Computed values

Within r2SCAN+U, TlCuO (C2/c) is found to have a theoretical derivative of the smallest direct bandgap with respect to ln V of -0.84 eV.